{"compound": "ScZrZn₃", "space_group": "No. 63", "method": "r2SCAN", "electronic DOS at the Fermi energy [per eV per atom]": 0.74}
{"compound": "Ho₂In", "space_group": "No. 194", "system": "(101̄0) facet, top layer half a plane of Ho, then HoIn", "method": "r2SCAN", "surface energy [J m-2]": 1.12}